[DFT (r2SCAN)] Ga₂MnZr₆ (space group P6̄2m): ΔHf = -0.33 eV atom⁻¹
[PET-OMAD-S (machine-learned potential)] PtAgZn2 (space group Fm-3m): ΔHf = -0.32 eV atom⁻¹
[DFT (PBEsol)] Ag₂MgBa (space group R3̄m): ΔHf = -0.24 eV atom⁻¹
[r2SCAN+rVV10] ordered Hg₀.₂₅Cd₀.₇₅Se (space group P4̄3m): ΔHf = -0.60 eV atom⁻¹